Calculated properties

Formula  Symmetry  Case  Functional  Remark  Result
Sr3AlAs3  Cmce  Mg on Al's site  r2SCAN+rVV10 with HSE06 band edges  further charges may be stable  unpaired-spin count for q = 0 1; unpaired-spin count for q = -1 0.00
HfTi₄N₄  I4/m  -  G0W0@r2SCAN  -  inelastic lifetime τ of 2 eV electrons in the G0W0 approximation 4.0 fs; inelastic mean free path (IMFP) of 2 eV electrons from G₀W₀ 0.7 nm; inelastic mean free path (IMFP) of 5 eV electrons from G₀W₀ 0.2 nm; G0W0 quasiparticle lifetime of holes 2 eV below the Fermi level 5.2 fs; G0W0 hole inelastic mean free path at 2 eV 2.06 nm
YTiAs  P4/nmm  -  DFT (r2SCAN)  -  Y-site Vzz -2.87 ×10²¹ V/m²; asymmetry parameter η of the Y EFG tensor 0.00; Ti-site Vzz 1.93 ×10²¹ V/m²; asymmetry parameter η of the Ti EFG tensor 0.00; modulus of the titanium nuclear quadrupole coupling e²Qq/h 11.5 MHz; highest-frequency Ti NQR line 2.47 MHz
Ba₄CaPa₃O₁₂  Im-3m  -  DFT (r2SCAN)  -  V/N 17.5 A^3/atom
monoclinic La₂SiO₅(010)/orthorhombic BaZnF₄(010) junction  -  -  r2SCAN+rVV10 with HSE06 band edges  -  valence band offset Ev(La₂SiO₅) − Ev(BaZnF₄) 2.02 eV; conduction band offset Ec(La₂SiO₅) − Ec(BaZnF₄) 1.10 eV
MgNbOsAl  F-43m  at 300 K  DFT (r2SCAN)  -  ω at 50% κph accumulation 80 cm⁻¹; ω at 90% κph accumulation 150 cm⁻¹
Zr(HPO3)2  P-3  -  r2SCAN+rVV10  -  Zr-site Vzz 3.22 ×10²¹ V/m²; asymmetry parameter η of the Zr EFG tensor 0.00; modulus of the zirconium nuclear quadrupole coupling e²Qq/h 13.7 MHz; highest-frequency Zr NQR line 4.11 MHz; H-site Vzz 1.73 ×10²¹ V/m²; asymmetry parameter η of the H EFG tensor 0.00
Mg₂SnGeP₄  I-4  inner-shell 3d5/2 electrons of Sn atoms  hybrid DFT (HSE06)  -  binding energy with respect to the top of the valence band 482.34 eV